First-principles data

r²SCAN predicts that SrPd2In4 (Pnma) has a DOS(E_F) of 0.39 per eV per atom.
r²SCAN gives Ni9PdSb2 (P4/mmm) a DOS(E_F) of 0.79 per eV per atom.
r²SCAN gives Ti2CuGa2 (P4/mbm) a DOS(E_F) of 0.43 per eV per atom.
r²SCAN predicts that CsCl-type YbRu has a DOS(E_F) of 1.53 per eV per atom.